{"compound": "Al4PN3", "space_group": "Cm", "method": "r²SCAN", "unit cell volume (Z = 2) [Å³]": 201.0}
{"compound": "tetragonal sodium aluminate (NaAlO2)", "space_group": "No. 122", "method": "r²SCAN", "unit cell volume (Z = 4) [Å³]": 194.9, "volume per atom [Å³]": 12.18}
{"compound": "Ga2TeSe", "space_group": "P-6m2", "method": "vdW-DF2", "unit cell volume [Å³]": 251.6, "number of formula units Z": 2, "volume per atom [Å³]": 31.46}
{"compound": "Zr2Nb2C3", "space_group": "C2/m", "method": "GGA-PBEsol", "unit cell volume (14 atoms) [Å³]": 188.5, "volume per atom [Å³]": 13.46}